* Rb<sub>2</sub>CaMgB<sub>2</sub>O<sub>6</sub> (P-3m1): r²SCAN, on the structure from HSE06, of the electrons alone, at long wavelengths n (r²SCAN) 1.696, birefringence calculated with r²SCAN 0.056
* Tl<sub>3</sub>Hg<sub>4</sub>Pd<sub>2</sub>Pr (I-4m2): PBEsol, quasi-harmonic to first order PBEsol coefficient of linear thermal expansion (CLTE) at 300 K, averaged over the three axes 18.7 ppm/°C, PBEsol Grüneisen parameter γ at 300 K 2.19, (∂P/∂T)_V at 300 K from PBEsol 3.83 MPa/K